Simulation summary

Crystal  Symmetry  Theory  Result
Pd₅SbTe  P4/mmm, no. 123  r²SCAN  imaginary part of the interband dielectric function at 0.5 eV 47; imaginary part of the interband dielectric function at 0.75 eV 33; imaginary part of the interband dielectric function at 1 eV 20; imaginary part of the interband dielectric function at 1.25 eV 17; imaginary part of the interband dielectric function at 1.5 eV 17; imaginary part of the interband dielectric function at 2 eV 10
ZrNiRhIn  F4̄3m, no. 216  r²SCAN  imaginary part of the interband dielectric function at 3 eV 16; imaginary part of the interband dielectric function at 5 eV 9.4
SrMgAl₂  Cmcm, no. 63  r²SCAN  imaginary part of the interband dielectric function at 0.5 eV 58; imaginary part of the interband dielectric function at 0.75 eV 35; imaginary part of the interband dielectric function at 1 eV 38; imaginary part of the interband dielectric function at 1.25 eV 37; imaginary part of the interband dielectric function at 1.5 eV 32; imaginary part of the interband dielectric function at 2 eV 21
U₃Fe₂Si₇  Cmmm, no. 65  r²SCAN  imaginary part of the interband dielectric function at 3 eV 15; imaginary part of the interband dielectric function at 5 eV 12
Y₂RhCu  Amm2, no. 38  r²SCAN  imaginary part of the interband dielectric function at 3 eV 12; imaginary part of the interband dielectric function at 5 eV 5.4
SrLaPt2Ga2  P-3m1  r²SCAN  imaginary part of the interband dielectric function at 3 eV 6.5; imaginary part of the interband dielectric function at 5 eV 4.7
Y2Zn2Sn  P4/mbm  r²SCAN  imaginary part of the interband dielectric function at 0.5 eV 26; imaginary part of the interband dielectric function at 0.75 eV 22; imaginary part of the interband dielectric function at 1 eV 34; imaginary part of the interband dielectric function at 1.25 eV 36; imaginary part of the interband dielectric function at 1.5 eV 24; imaginary part of the interband dielectric function at 2 eV 23
Pt₄GaSi  P4/mmm, no. 123  r²SCAN  imaginary part of the interband dielectric function at 3 eV 11; imaginary part of the interband dielectric function at 5 eV 7.1
Y3Cu9Zn2  Immm  r²SCAN  imaginary part of the interband dielectric function at 0.5 eV 115; imaginary part of the interband dielectric function at 0.75 eV 64; imaginary part of the interband dielectric function at 1 eV 44; imaginary part of the interband dielectric function at 1.25 eV 30; imaginary part of the interband dielectric function at 1.5 eV 20; imaginary part of the interband dielectric function at 2 eV 13
Mg14AlSb  P-6m2  r²SCAN  imaginary part of the interband dielectric function at 3 eV 4.9; imaginary part of the interband dielectric function at 5 eV 0.98
Ca₃N  P6₃/mcm, no. 193  r²SCAN+rVV10  imaginary part of the interband dielectric function at 3 eV 2.6; imaginary part of the interband dielectric function at 5 eV 2.6
HfNb2Ge  Cmcm  r²SCAN  imaginary part of the interband dielectric function at 3 eV 18; imaginary part of the interband dielectric function at 5 eV 11
AgZn2MnS4  I-42m  r²SCAN  imaginary part of the interband dielectric function at 0.5 eV 13; imaginary part of the interband dielectric function at 0.75 eV 8.4; imaginary part of the interband dielectric function at 1 eV 5.3; imaginary part of the interband dielectric function at 1.25 eV 3.3; imaginary part of the interband dielectric function at 1.5 eV 1.4; imaginary part of the interband dielectric function at 2 eV 0.52
Ru3AlGe2  Cmmm  r²SCAN  imaginary part of the interband dielectric function at 0.5 eV 45; imaginary part of the interband dielectric function at 0.75 eV 11; imaginary part of the interband dielectric function at 1 eV 4.7; imaginary part of the interband dielectric function at 1.25 eV 3.2; imaginary part of the interband dielectric function at 1.5 eV 4.2; imaginary part of the interband dielectric function at 2 eV 10
Pd8Sb3  R-3c  r²SCAN  imaginary part of the interband dielectric function at 0.5 eV 110; imaginary part of the interband dielectric function at 0.75 eV 64; imaginary part of the interband dielectric function at 1 eV 43; imaginary part of the interband dielectric function at 1.25 eV 33; imaginary part of the interband dielectric function at 1.5 eV 24; imaginary part of the interband dielectric function at 2 eV 18
Ag₄SbTe₄  C2/m, no. 12  r²SCAN+rVV10  imaginary part of the interband dielectric function at 0.5 eV 30; imaginary part of the interband dielectric function at 0.75 eV 13; imaginary part of the interband dielectric function at 1 eV 11; imaginary part of the interband dielectric function at 1.25 eV 13; imaginary part of the interband dielectric function at 1.5 eV 14; imaginary part of the interband dielectric function at 2 eV 15